crystal  symmetry  case  theory  remark  effective mass of electrons [m0]
strontium rhodium zirconium oxide Sr4Rh2ZrO9  P321  -  r²SCAN  -  8.20
CsRbHfF4Br2  Cm  superlattice with a 1 + 1 repeat  GGA-PBEsol  -  1.37
rubidium strontium uranium selenide Rb3Sr2USe6  C2/m  -  r²SCAN+rVV10  -  5.70
thallium yttrium uranium telluride Tl2Y2UTe6  C2/m  -  r²SCAN+rVV10  -  4.60
cesium barium tantalum oxide Cs2BaTa2O7  I4/mmm  -  r²SCAN  -  0.48
AgInGeSe4  I-4  -  r²SCAN+rVV10  -  0.16
silver iridium fluoride AgIrF7  Pnma  -  r²SCAN  -  0.84
PmSI  R-3m  -  r²SCAN+rVV10  -  1.40
PbCl2F  I4/mmm  -  vdW-DF3-opt2  -  0.30
CdAl2O4  P21/m  -  LDA  -  0.36
LiZnNiF6  P42nm  -  r²SCAN+U  -  2.90
zirconium diphosphate (ZrP2O7)  P21/c  -  r²SCAN  -  2.00
InPS2Se2  P1  -  r²SCAN  doubtful: two programs disagree under PBEsol  1.05
KGa3Cl8  C2/m  -  r²SCAN+rVV10  -  1.50
lead tin zinc selenide PbSnZnSe3  P3m1  -  GLLB-SC  -  0.61
In5AsP3Sb  P1  -  r²SCAN  -  0.04
C24H32N6O2S4  P-1  -  r²SCAN+rVV10  -  4.70
CuAl2AsS2  I-4m2  -  LDA  -  0.30
P2Te5  Fdd2  -  GGA-PBEsol  -  0.34
La4Te2Se2HF3  Cm  -  r²SCAN  -  0.36
RbGeBr3  R3m  -  r²SCAN+rVV10  -  0.29
nickel technetium bromide NiTcBr6  P-31m  -  r²SCAN+U+rVV10  -  3.20
dysprosium molybdenum oxide Dy5Mo2O12  C2  -  r²SCAN+U  -  3.10
niobium vanadium oxide NbVO5  Ama2  -  r²SCAN  -  0.82